{"formula": "Sn5TeS4", "sg": "C2/m", "case": "p-type conduction", "xc": "r²SCAN with spin–orbit coupling", "remark": "The undoped crystal's own electrons and holes change the coefficient by 10 μV/K or more up to 10¹⁹ per cm³ at 300 K, up to 10¹⁹ at 600 K and up to 10²⁰ at 900 K, and the second set's often at heavier doping and lower temperature too. Those values hang on the gap, and on giving electrons and holes the same relaxation time. r2SCAN can close a real gap. HSE06 gives these bands no gap", "S at carrier concentration 1e+19 cm⁻³ and T = 900 K [μV K⁻¹]": 35, "S at carrier concentration 1e+20 cm⁻³ and T = 900 K [μV K⁻¹]": 129}
{"formula": "PtMnS4", "sg": "P2/m", "xc": "DFT-PBEsol", "remark": "not the ground state", "largest local magnetic moment (spin contribution) [Bohr magnetons]": 2.877}